- LaFeGeSi in P21/m, monoclinic: r2SCAN meta-GGA elastic modulus c11 188 GPa, elastic modulus c12 61.1 GPa, elastic modulus c13 39.3 GPa, elastic modulus c22 158 GPa, elastic modulus c23 52.0 GPa, elastic modulus c33 150 GPa
- Ba2NiIrIn4 in Amm2: r2SCAN meta-GGA elastic modulus c11 92.7 GPa, elastic modulus c12 55.4 GPa, elastic modulus c13 30.1 GPa, elastic modulus c22 99.9 GPa, elastic modulus c23 33.6 GPa, elastic modulus c33 49.1 GPa
- PdAuO2 in C2/m, monoclinic: r2SCAN meta-GGA elastic modulus c11 286 GPa, elastic modulus c12 114 GPa, elastic modulus c13 106 GPa, elastic modulus c22 209 GPa, elastic modulus c23 70.7 GPa, elastic modulus c33 139 GPa
- YSc2Te4 in C2/m, monoclinic: r2SCAN+rVV10 elastic modulus c46 3.4 GPa